{"formula": "GeO2/Ge(111) heterojunction with Al replacing an interfacial Ge atom", "case": "1.79×10¹⁴ atoms/cm²", "xc": "r2SCAN", "remark": "a nearly equal site gives another shift; an idealized interface; this method failed its lab check", "solute segregation energy ΔE_seg referenced to a bulk-like site in Ge [eV]": -3.04}
{"formula": "S_As substitutional defect at the interface between Pd(001) and GaAs(001)", "case": "1.56×10¹⁴ atoms/cm²", "xc": "r2SCAN", "remark": "the reference site may not be converged; an idealized interface; this method failed its lab check on Si and Ge", "impurity segregation energy (interface minus bulk GaAs) [eV]": -1.14}